Formula & Symmetry & Functional & Electrons outside the atoms per formula unit \\
\hline
Zr$_{5}$Al & P4/mmm & DFT-r2SCAN & 0.07 \\
Y$_{6}$Al$_{2}$C & Fm$\bar{3}$m & DFT-r2SCAN & 0.65 \\
CaSc & P4/nmm & DFT-r2SCAN & 0.37 \\